Computed values

Crystal  Symmetry  Functional  Distance to the convex hull [meV atom⁻¹]  Atomization energy per atom [eV/atom]  Density ρ [g/cm3]  Formation enthalpy with spin-orbit coupling [eV/atom]
NaAlUO5  C2/c, no. 15  r²SCAN  70  6.09  5.39  -3.078
USCl9  P212121  r2SCAN+rVV10  0.0  3.18  3.17  -1.288